Q: What does r²SCAN+U give for NaPuF<sub>5</sub> (sodium plutonium fluoride) (P-1)?
A: The theoretical energy gap is 1.90 eV.

Task: estimate the DFT-PBEsol result for intermetallic TiNiCu (Cmcm).
Answer: lowest optical phonon frequency at Γ (imaginary shown as negative) 94.32 cm^-1

Q: What does r²SCAN+U give for Ba2FeNbO6 (P-3m1)?
A: The cell volume per atom is 13.8 Å^3/atom.

Task: estimate the r²SCAN+U result for Cs<sub>2</sub>RbMnF<sub>6</sub> (cesium rubidium manganese fluoride) (I4/m).
Answer: density of states effective mass for electrons 5.8 mₑ, effective DOS N<sub>c</sub> (T = 300 K) 3.5e+20 cm^-3, energy difference from the first conduction band to the next with the same spin 3.22 eV, energy of the opposite-spin conduction band minimum above the CBM 2.04 eV, hole eff. mass 4.2 mₑ and effective hole mass for density of states calculations 8.1 mₑ

Q: What does LDA (VWN) give for intermetallic Mn<sub>2</sub>Fe<sub>5</sub>Al (I4/mmm)?
A: The mean density of states in a window of roughly ±0.2 eV centred on E<sub>F</sub> is 1.263 states/eV per atom, the spin polarisation in the vicinity of the Fermi level is 50.48 % and the maximum atom-resolved spin moment is 2.400 μ_B.

Task: estimate the r²SCAN+rVV10 shifted to the HSE06 gap result for monoclinic CeCu2K2Se4 (C2/m, No. 12).
Answer: refractive index approximately perpendicular to (001) at a wavelength of 589 nm 2.59, index of refraction along b at a wavelength of 589 nm 2.91 and RI at 589 nm (vibration direction 4° from a) 3.88

Task: estimate the DFT (r2SCAN) result for Ti2NbCo (P4/mmm).
Answer: bulk modulus B 149 GPa

Task: estimate the r²SCAN+rVV10 with HSE06 band edges result for R-3m RbHoO2(10-14) on F-43m GaSb(110) (remark: 4f levels left out).
Answer: ΔE<sub>v</sub> (RbHoO<sub>2</sub> relative to GaSb) -2.36 eV and ΔE<sub>c</sub> (RbHoO<sub>2</sub> relative to GaSb) 2.09 eV

Task: estimate the DFT (r2SCAN) result for LaMgIrO<sub>6</sub> (lanthanum magnesium iridium oxide) (P312).
Answer: ε′(633 nm) 8.1 and absorptive part ε<sub>2</sub> of the complex permittivity for 633 nm light 6.7

Q: What does r²SCAN+U give for PtCrTaO6 (P42nm)?
A: The energy offset ΔE to the next same-spin valence band is 0.00 eV.

Q: What does r²SCAN+rVV10 give for hexagonal Ta<sub>3</sub>AlC<sub>2</sub>(0001) grown on MAX-phase Ti<sub>2</sub>AlN(0001)?
A: The W<sub>sep</sub> is 6.08 J/m^2, the shortest distance across the interface is 2.97 Å and the contact potential V<sub>c</sub> is 0.26 eV.

Q: What does DFT (r2SCAN) give for intermetallic Au<sub>3</sub>InGa<sub>7</sub> (R-3c)?
A: The reflectance at a wavelength of 450 nm is 74 %, the reflectance at a wavelength of 550 nm is 76 %, the reflectance at a wavelength of 633 nm is 77 % and the reflectance at a wavelength of 650 nm is 77 %.

Task: estimate the r²SCAN shifted to the HSE06 gap result for Fr2RaP2O6 (R-3m).
Answer: long-wavelength refractive index 1.72, high-frequency dielectric constant ε<sub>∞</sub> 2.97, refractive index n (λ = 589 nm) 1.74, optical birefringence (λ → ∞) 0.003, Δn(589 nm) 0.002 and Abbe number V<sub>d</sub> 54

Task: estimate the r²SCAN + spin-orbit coupling result for electrons in InAsSe3 (C2/m) (remark: The undoped crystal's own electrons and holes change the coefficient by 10 μV/K or more up to 10¹⁹ per cm³ at 600 K and up to 10¹⁹ at 900 K, and the second set's often at heavier doping and lower temperature too. Those values hang on the gap, and on giving electrons and holes the same relaxation time. r2SCAN usually makes a gap too narrow. HSE06 gives these bands a gap of 0.87 eV).
Answer: thermoelectric power at room temperature and a carrier density of 1e+18 cm⁻³ -428 uV/K, thermoelectric power at room temperature and a carrier density of 1e+19 cm⁻³ -235 uV/K and thermoelectric power at room temperature and a carrier density of 1e+20 cm⁻³ -82 uV/K

Task: estimate the DFT (r2SCAN) result for neutral V<sub>Nb</sub> in Ba<sub>4</sub>Nb<sub>2</sub>O<sub>9</sub> (barium niobium oxide) (P6<sub>3</sub>/m) (Nb-rich chemical potentials).
Answer: ΔE<sub>f</sub> without atomic relaxation 17.97 eV and net moment change 1 μ_B

Task: estimate the DFT-PBEsol result for Nb4GaC2Sb (P-6m2) (at 3 GPa).
Answer: cell volume per atom 14.6 Å^3/atom

Task: estimate the DFT (r2SCAN) result for YbBi<sub>2</sub>O<sub>4</sub>Cl (P4/mmm).
Answer: zz component of the Bi electric-field-gradient tensor in its principal axis system -27.4 ×10²¹ V/m², EFG asymmetry parameter η at the Bi site 0.00, magnitude of the Bi quadrupole coupling constant 279 MHz, highest pure quadrupole resonance frequency of bismuth 46.6 MHz, zz component of the O electric-field-gradient tensor in its principal axis system 5.78 ×10²¹ V/m² and EFG asymmetry parameter η at the O site 0.93

Q: What does DFT (r2SCAN) give for Zn2(BO3)Br (R-3c)?
A: The electron band mass is 0.46 mₑ.

Task: estimate the DFT (r2SCAN) result for Rh3Zn2Sn (P-3m1).
Answer: orbital-resolved DOS at E<sub>F</sub> for Rh 4d (eV⁻¹ per Rh atom) 0.35, orbital-resolved DOS at E<sub>F</sub> for Zn 3d (eV⁻¹ per Zn atom) 0.008, orbital-resolved DOS at E<sub>F</sub> for Sn 5s (eV⁻¹ per Sn atom) 0.026 and orbital-resolved DOS at E<sub>F</sub> for Sn 5p (eV⁻¹ per Sn atom) 0.10

Q: What does DFT (r2SCAN) give for kotoite (trimagnesium diborate) (at a temperature of 300 K)?
A: The heat-carrier mean free path (median) is 27 nm, the median speed of heat-carrying phonons is 4.8 km s⁻¹ and the median phonon lifetime (heat-carrying modes) is 5.0 ps.

Task: estimate the r²SCAN with HSE06 band edges result for F<sub>Se</sub> in CdGa<sub>4</sub>As<sub>4</sub>Se (R3m) (at the chemical potential limit most favorable to the defect) (remark: further charges may be stable).
Answer: E<sub>f</sub>(q = +1, E<sub>F</sub> = E<sub>VBM</sub>) -0.04 eV, E<sub>f</sub>(q = 0, E<sub>F</sub> = E<sub>VBM</sub>) 0.73 eV and E<sub>f</sub>(q = -1, E<sub>F</sub> = E<sub>VBM</sub>) 1.34 eV

Q: What does DFT (r2SCAN) give for Cs<sub>2</sub>CaF<sub>4</sub> (cesium calcium fluoride) (I4/mmm)?
A: The C<sub>11</sub> is 78.5 GPa, the C<sub>12</sub> is 18.7 GPa, the C<sub>13</sub> is 20.4 GPa, the C<sub>33</sub> is 65.1 GPa, the C<sub>44</sub> is 9.6 GPa and the C<sub>66</sub> is 17.9 GPa.

Q: What does r²SCAN+U give for Fe<sub>4</sub>Ti<sub>2</sub>O<sub>9</sub> (iron titanium oxide) (Cc)?
A: The formation energy per atom is -2.27 eV per atom.

Q: What does r²SCAN+rVV10 give for NpHCl6 (P-1)?
A: The density of states effective mass for electrons is 12 mₑ, the effective DOS N<sub>c</sub> (T = 300 K) is 9.8e+20 cm^-3, the energy difference from the first conduction band to the next with the same spin is 0.08 eV, the effective hole mass for density of states calculations is 18 mₑ, the effective density of states in the valence band at room temperature is 2e+21 cm^-3 and the energy offset ΔE to the next same-spin valence band is 0.19 eV.

Q: What does hybrid DFT (HSE06) give for the (001) surface of Ca2Pd2Au3 (C2/m) (19.2 Å film) (remark: doubtful: it includes the strain energy of another functional's geometry)?
A: The E<sub>surf</sub> is 0.99 J/m^2.

Q: What does r²SCAN+U+rVV10 give for K<sub>2</sub>TlTiCl<sub>6</sub> (potassium thallium titanium chloride) (P-1)?
A: The E_above_hull is 40 meV per atom, the mass per unit volume is 3.12 g/cm³ and the formation energy with SOC is -1.873 eV per atom.

Task: estimate the DFT (r2SCAN) result for Ra<sub>6</sub>Bi<sub>2</sub>O<sub>11</sub> (radium bismuth oxide) (I-4).
Answer: energy required to liberate one O<sub>2</sub> molecule 2.70 eV per molecule and first-step weight loss due to O<sub>2</sub> release 0.8 %

Q: What does r²SCAN+rVV10 give for CmPoCl (Pnma)?
A: The density of states effective mass for electrons is 0.67 mₑ, the effective DOS N<sub>c</sub> (T = 300 K) is 1.4e+19 cm^-3, the energy difference from the first conduction band to the next with the same spin is 0.24 eV, the hole eff. mass is 0.94 mₑ, the effective hole mass for density of states calculations is 1.2 mₑ and the effective density of states in the valence band at room temperature is 3.2e+19 cm^-3.

Task: estimate the DFT-PBEsol result for Cd<sub>4</sub>SSe<sub>2</sub>Te (I-42m) (remark: without LO-TO splitting).
Answer: top zone-centre optical mode 266 cm^-1

Q: What does DFT (r2SCAN) give for W<sub>Ta</sub> in intermetallic TiTaRuCo (Pmmm) (1 out of 8)?
A: The mean density of states in a window of roughly ±0.4 eV centred on E<sub>F</sub> is 0.498 states/eV per atom, the spin polarisation in the vicinity of the Fermi level is 42.85 %, the net spin magnetic moment per cell is 14.5 μ_B and the maximum atom-resolved spin moment is 1.651 μ_B.

Q: What does DFT (r2SCAN) give for intermetallic CaNiIn (Pnma)?
A: The first-neighbor distance r(Ni–In) is 2.68 Å and the first-neighbor distance r(Ca–Ni) is 3.01 Å.

Task: estimate the r²SCAN with HSE06 band edges result for V<sub>O</sub> in strontium lutetium oxide (SrLu<sub>2</sub>O<sub>4</sub>) (Pnma) (Wyck. 4c, x/a = 0.48, y/b = 0.25, z/c = 0.28) (remark: further charges may be stable).
Answer: ε(+/2+) − E<sub>v</sub> 2.82 eV, E<sub>c</sub> − ε(+/2+) 2.48 eV, ε(0/+) − E<sub>v</sub> 4.00 eV and E<sub>c</sub> − ε(0/+) 1.30 eV